First-principles data

La5Al3Ti3O18 (P-1) / HSE06 / volume of the unit cell: 673.4 Å³ / number of formula units Z: 2
Ga5AlAs3Sb3 (No. 146) / PBE / volume of the unit cell (hexagonal axes, 36 atoms): 986.7 Å³
chalcopyrite MgSiN2 / r2SCAN / volume of the unit cell: 168.6 Å³ / number of formula units Z: 4
BaPbAl4O8 (No. 40) / r2SCAN / volume of the unit cell (56 atoms): 821.0 Å³